First-principles data

compound & symmetry & functional & result \\
\hline
Mo₃HfS₅Te₃ & P3m1 & r²SCAN+D3(BJ) & conventional cell volume (Z = 1) 253.3 Å³ \\
Nb₂Ge & Pmmn & r2SCAN meta-GGA & unit cell volume (Z = 2) 103.0 Å³ \\